Within DFT (PBEsol), Ir2ZnSe4 (space group Fd-3m, no. 227) is found to have a unit cell volume of 1141 Å³, a number of formula units Z of 8 and a volume per atom of 20.37 Å³.
beta1-Ni3Si was studied in DFT-LDA, where its unit cell volume equals 40.33 Å³ and its number of formula units Z equals 1.